DFT results

Calculations on MoVSi [F-43m, cubic] with DFT-PBEsol yield a unit cell volume (12 atoms) of 197.3 Å³.

Calculations on 2H-WS2 [P63/mmc] with DFT (LDA) yield a unit cell volume of 101.4 Å³ and a number of atoms in the cell of 6.

Calculations on TaNb2P3 [I41md] with mBEEF yield a volume of the conventional unit cell of 372.9 Å³, a number of atoms in the cell of 24 and a volume per atom of 15.54 Å³.

Calculations on AlMgCuBaSe4 [I-4, tetragonal] with r2SCAN+rVV10 yield a cell volume V of 398.9 Å³ and a number of formula units Z of 2.

Calculations on ZnPd4La2Sb3 [P-4m2, tetragonal] with DFT-r2SCAN yield a cell volume V (10 atoms) of 218.8 Å³.

Calculations on SnCdCl4 [P2/m, monoclinic] with r2SCAN+rVV10 yield a conventional cell volume (6 atoms) of 162.5 Å³ and a volume per atom of 27.08 Å³.

With DFT-r2SCAN, we obtain for SnRu4Nb2Mg [R-3m, rhombohedral] a volume of the unit cell (hexagonal axes, 24 atoms) of 372.7 Å³.

Calculations on KHg(CN)2Cl·H2O [Pnma, orthorhombic] with r2SCAN+rVV10 yield a cell volume V (Z = 4) of 679.6 Å³ and a volume per atom of 16.99 Å³.